{"formula": "Ba2CoSi2O7", "sg": "No. 113", "case": "(100) surface, O termination above Ba, from the bulk band edges", "xc": "r2SCAN+U", "surface IP [eV]": 5.45}